r2SCAN meta-GGA gives Rb₂AgGaF₆ (space group Fm3̄m) a vibrational contribution to the entropy at 50 K of 54 J/(mol K), a vibrational contribution to the entropy at 100 K of 135 J/(mol K), a vibrational contribution to the entropy at 200 K of 256 J/(mol K), a vibrational contribution to the entropy at 298 K of 342 J/(mol K), a vibrational contribution to the entropy at 600 K of 506 J/(mol K) and a vibrational contribution to the entropy at 1000 K of 631 J/(mol K). r2SCAN meta-GGA predicts that Li₄Mn₃NbS₈ (space group R3̄m) has a hull distance of 35 meV/atom, a cohesion energy of 4.10 eV/atom, a DOS at E_F of 0.28 per eV per atom, a bare linear specific-heat coefficient γ_b of 10.6 mJ/(mol K²) and a density of 3.33 g/cm3. PBEsol+DMFT predicts that HfW2TiO8 (space group Imm2) has a coefficient of the T-linear term in the electronic heat capacity of 10.99 mJ/(mol K²). r2SCAN meta-GGA gives GeIrS (space group P21/c) a constant-volume heat capacity at 50 K of 12.0 J/(mol K), a constant-volume heat capacity at 100 K of 35.1 J/(mol K), a constant-volume heat capacity at 200 K of 59.1 J/(mol K), a constant-volume heat capacity at 298 K of 66.9 J/(mol K), a constant-volume heat capacity at 600 K of 72.6 J/(mol K) and a constant-volume heat capacity at 1000 K of 74.1 J/(mol K). r2SCAN meta-GGA predicts that Y₃ZrRh₄ (space group P4/mmm) has a hull distance of 8 meV/atom, a cohesion energy of 5.84 eV/atom, a DOS at E_F of 0.50 per eV per atom, a bare linear specific-heat coefficient γ_b of 9.44 mJ/(mol K²) and a density of 8.23 g/cm3. r2SCAN meta-GGA gives HfTiCu₄ (space group Cmmm) a hull distance of 43 meV/atom, a cohesion energy of 4.56 eV/atom, a DOS at E_F of 0.27 per eV per atom, a bare linear specific-heat coefficient γ_b of 3.78 mJ/(mol K²), a density of 9.45 g/cm3 and a formation energy E_f calculated with spin–orbit coupling (SOC) of -0.120 eV/atom. PBEsol+DMFT gives Ti3GeO (space group Pm-3m) (on the lattice of Ti3PbO) a coefficient of the T-linear term in the electronic heat capacity of 42.200 mJ/(mol K²). PBEsol+DMFT predicts that the (311) surface of L12 PtNi3 (space group Pm-3m) (4.3 Å film) has a coefficient of the T-linear term in the electronic heat capacity of 124.08 mJ/(mol K²).